When rhombohedral scandium orthoaluminate [R$\bar{3}$, no. 148] (at 600 K) is calculated with r²SCAN, the phonon thermal conductivity in the a direction inside one 100 nm grain is 5.9 W m-1 K-1, the lattice contribution to the thermal conductivity along b within one grain of size 100 nm is 5.9 W m-1 K-1 and the intragranular κ$_{lat}$ along the c axis (grain size 100 nm) is 5.7 W m-1 K-1.
We ran r2SCAN+rVV10 on monoclinic Bi$_4$Sc$_2$Ba$_3$ [C2/m, no. 12] (at 300 K) and found that its phonon thermal conductivity in the a direction inside one 100 nm grain is 0.63 W m-1 K-1, its lattice contribution to the thermal conductivity along b within one grain of size 100 nm is 1.3 W m-1 K-1 and its intragranular κ$_{lat}$ along the c axis (grain size 100 nm) is 0.57 W m-1 K-1.